Q: What does PBEsol+U give for FePdTeO$_{6}$ [P4$_{2}$nm] (remark: without LO-TO splitting)?
A: The highest optical phonon frequency at Γ is 677 cm⁻¹.